First-principles data

crystal & symmetry & method & result \\
\hline
YSc12In3 & P4/mmm & r2SCAN meta-GGA & Y-4d N(E_F) per eV per Y atom 1.02; Sc-3d N(E_F) per eV per Sc atom 0.74; In-5s N(E_F) per eV per In atom 0.008; In-5p N(E_F) per eV per In atom 0.25 \\
AgIn5Ga intermetallic & C2/c & r2SCAN meta-GGA & Ag-4d N(E_F) per eV per Ag atom 0.053; In-5s N(E_F) per eV per In atom 0.12; In-5p N(E_F) per eV per In atom 0.34; Ga-4s N(E_F) per eV per Ga atom 0.11; Ga-4p N(E_F) per eV per Ga atom 0.32 \\